Computed values

Task: estimate the DFT-PBEsol result for FeCo4Ga5 [P4/mmm].
Answer: unit cell volume 114.7 Å³ and number of atoms in the cell 10

Task: estimate the MACE-MPA-0 (machine-learned potential) result for C11b NbSi2 [I4/mmm].
Answer: unit cell volume 88.31 Å³, number of atoms in the cell 6 and volume per atom 14.72 Å³

Task: estimate the PET-OMAD-S (machine-learned potential) result for fergusonite NbO₄Y.
Answer: unit cell volume (24 atoms) 290.0 Å³ and volume per atom 12.09 Å³

Task: estimate the DFT-PBE result for LaRhS3 [Pnma].
Answer: unit cell volume 392.8 Å³, number of atoms in the cell 20 and volume per atom 19.64 Å³

Q: What does PET-OMAD-S+D3(BJ) (machine-learned potential) give for AlBrI₂ [P1̄]?
A: The unit cell volume (8 atoms) is 272.5 Å³ and the volume per atom is 34.07 Å³.

Task: estimate the PET-MAD-S 1.6 (machine-learned potential) result for antifluorite Cl₆K₂Pt [Fm3̄m].
Answer: unit cell volume 942.4 Å³, number of atoms in the cell 36 and volume per atom 26.18 Å³

Q: What does DFT (r2SCAN) give for Ni₂SbTe [P6̄m2]?
A: The unit cell volume is 70.88 Å³, the number of atoms in the cell is 4 and the volume per atom is 17.72 Å³.

Task: estimate the rev-vdW-DF2 result for BiCl₇Hf [Pmc2₁].
Answer: unit cell volume 521.1 Å³ and number of formula units Z 2

Q: What does DFT-PBEsol give for Cs3TeF [Pm-3m]?
A: The unit cell volume (5 atoms) is 191.1 Å³.

Q: What does r2SCAN+rVV10 give for I₉K₄Rb₅ [P4/m]?
A: The unit cell volume (Z = 1) is 936.5 Å³.

Q: What does DFT-PBEsol give for AgAuPd₂Pt₇ [Cm]?
A: The unit cell volume is 335.5 Å³, the number of formula units Z is 2 and the volume per atom is 15.25 Å³.

Q: What does DFT-PBEsol give for Ti2ZrC3 [I4/mmm]?
A: The unit cell volume (12 atoms) is 131.4 Å³.

Task: estimate the DFT (r2SCAN) result for Hg₃MgO₄ [Cmmm].
Answer: unit cell volume 213.8 Å³ and number of formula units Z 2

Task: estimate the rVV10 result for S₂W [R3̄m].
Answer: unit cell volume (hexagonal axes) 167.0 Å³ and number of formula units Z 3

Q: What does DFT (r2SCAN) give for Y3Rh2PdIn3 [P-62m]?
A: The unit cell volume (Z = 1) is 192.2 Å³.

Q: What does r2SCAN+rVV10 give for GeSb₂Te₅ [Pnma]?
A: The unit cell volume is 1190 Å³, the number of formula units Z is 4 and the volume per atom is 37.20 Å³.

Q: What does DFT-PBE give for Ti3Nb3Sn2 [C2221]?
A: The unit cell volume is 589.1 Å³ and the number of atoms in the cell is 32.

Q: What does DFT (r2SCAN) give for S₂SrY [R3̄m]?
A: The unit cell volume (hexagonal axes) is 285.2 Å³ and the number of formula units Z is 3.

Task: estimate the HISS result for Au₂BiSe [R3̄m].
Answer: unit cell volume (hexagonal axes, 12 atoms) 272.0 Å³

Q: What does mBEEF give for SrSiNbVO8 [P3]?
A: The unit cell volume (12 atoms) is 170.3 Å³.

Task: estimate the DFT (r2SCAN) result for Ta5NbC3 [P3m1].
Answer: unit cell volume 124.7 Å³ and number of formula units Z 1

Q: What does DFT (r2SCAN) give for C₂GaTiZr₂ [P6₃/mmc]?
A: The unit cell volume (Z = 2) is 175.8 Å³ and the volume per atom is 14.65 Å³.

Task: estimate the DFT (r2SCAN) result for Sr2OsO5 [Pnma].
Answer: unit cell volume (32 atoms) 432.3 Å³

Task: estimate the PET-OMAD-S (machine-learned potential) result for HfO₃Pb [P2₁/m].
Answer: unit cell volume 147.6 Å³ and number of atoms in the cell 10

Q: What does r2SCAN+rVV10 give for Cd₂InNaSSe₃ [Cm]?
A: The unit cell volume is 451.1 Å³ and the number of atoms in the cell is 16.

Q: What does SCAN+rVV10 give for ZrSe2 [R-3m]?
A: The unit cell volume (hexagonal axes, 9 atoms) is 238.2 Å³.

Q: What does PBE+U give for O₆Sr₃VY [C2/c]?
A: The unit cell volume (Z = 4) is 649.0 Å³ and the volume per atom is 14.75 Å³.

Task: estimate the hybrid DFT (HSE06) result for K2Po [Fm-3m].
Answer: unit cell volume 589.7 Å³ and number of formula units Z 4

Q: What does DFT (r2SCAN) give for Pb₃Ru₂Sn [Fmm2]?
A: The unit cell volume is 510.1 Å³ and the number of formula units Z is 4.

Task: estimate the MACE-MPA-0 (machine-learned potential) result for CoPd₂PtSi₄ [Pm].
Answer: unit cell volume 113.0 Å³ and number of formula units Z 1

Q: What does DFT (r2SCAN) give for RaSrS2 [R-3m]?
A: The unit cell volume (hexagonal axes, 12 atoms) is 380.8 Å³.

Q: What does r2SCAN+U give for HgO₈PuV₂ [C2/m]?
A: The unit cell volume (Z = 2) is 406.3 Å³ and the volume per atom is 16.93 Å³.